r²SCAN gives PtNiOCl2 (C2/c) a mean distance from the Ni site to its 2 nearest neighbours of 1.883 Å.